compound, space group, theory, remark, result
Ga2MgTe4, I-4, r2SCAN and r2SCAN+rVV10, signs depend on the cell's orientation, ionic contribution to the electro-optic coefficient r41 -0.50 pm/V; ionic contribution to the electro-optic coefficient r63 0.11 pm/V; ionic contribution to the electro-optic coefficient r13 0.20 pm/V; ionic contribution to the electro-optic coefficient r51 0.10 pm/V
ScIn2AlO6, R3, DFT (r2SCAN), signs depend on the cell's orientation, ionic contribution to the electro-optic coefficient r33 -3.66 pm/V; ionic contribution to the electro-optic coefficient r13 -1.97 pm/V; ionic contribution to the electro-optic coefficient r11 0.85 pm/V; ionic contribution to the electro-optic coefficient r51 -0.07 pm/V; ionic contribution to the electro-optic coefficient r41 -0.03 pm/V; ionic contribution to the electro-optic coefficient r22 0.21 pm/V
Be3O4Sr, P-62c, DFT (r2SCAN), signs depend on the cell's orientation, ionic contribution to the electro-optic coefficient r11 0.11 pm/V
ordered Sr0.5Ca0.5GeN2, I-4, DFT (r2SCAN), signs depend on the cell's orientation, ionic contribution to the electro-optic coefficient r63 -1.94 pm/V; ionic contribution to the electro-optic coefficient r41 -0.76 pm/V; ionic contribution to the electro-optic coefficient r51 0.20 pm/V; ionic contribution to the electro-optic coefficient r13 0.04 pm/V
O7Si2SrZr, C2, DFT (r2SCAN), signs depend on the cell's orientation, ionic contribution to the electro-optic coefficient r41 2.17 pm/V; ionic contribution to the electro-optic coefficient r43 -1.64 pm/V; ionic contribution to the electro-optic coefficient r32 -1.30 pm/V; ionic contribution to the electro-optic coefficient r22 0.60 pm/V; ionic contribution to the electro-optic coefficient r52 0.47 pm/V; ionic contribution to the electro-optic coefficient r63 0.31 pm/V